Formula	Method	Interfacial energy σ [J/m²]
NbGa3 on β-Ga2O3(-201)	r²SCAN	1.43
GaP (110) contacted by Sr	r²SCAN	-1.52
TiGe2 on CdZnTe2(001)	r²SCAN	0.91
GaAs (001) contacted by Sc	r²SCAN	-3.27
Mo3Ge on Ge(111)	r²SCAN	1.39
VIr on F-terminated diamond(110)	r²SCAN	-1.86
AlGaN2 (000-1) contacted by TaB2	r²SCAN	-0.15
CdS (0001) contacted by Cd	r²SCAN	0.285
YAu on H-terminated diamond(110)	r²SCAN	0.18
ZrBi on Ge(110)	r²SCAN	0.12
Si (110) contacted by Sc5Si3, with segregated Li	r²SCAN	0.39
ZnO (0001) contacted by AuZn	r²SCAN	0.85
AlAs (110) contacted by Pd2Si	r²SCAN	1.04
WNi4 on diamond(111)	r²SCAN	3.31
Si (110) contacted by RhSi, with segregated Mg	r²SCAN	0.97
TaS2 on Si(110)	r²SCAN	0.84
NiSi on Si(001), with segregated Mg	r²SCAN	1.24
Si (001) contacted by Zr5Si3, with segregated P	r²SCAN	0.70
ZnTe (001) contacted by Ag	r²SCAN	0.596
Ge (110) contacted by Ti3Pt	r²SCAN	0.22
β-Ga2O3 (001) contacted by α-FeSi2	r²SCAN	1.03
Si (110) contacted by CaSi, with segregated Se	r²SCAN	0.21
ZnO (10-10) contacted by Au3Zn	r²SCAN	0.83
GaN (000-1) contacted by PtSn	r²SCAN	1.82
Si (111) contacted by Hf3Si2	r²SCAN	1.03
SiGe (001) contacted by LaGe	r²SCAN	0.34
Si (001) contacted by Er3Si5, with segregated Li	r²SCAN	0.76
AlP (001) contacted by NiGe	r²SCAN	1.23
ZnO (000-1) contacted by Ti3AlC2	r²SCAN	-5.13
GaN (10-10) contacted by NbPd3	r²SCAN	1.23
CdSe (000-1) contacted by Pd2Si	r²SCAN	1.16
diamond (110) contacted by YCu2	r²SCAN	3.90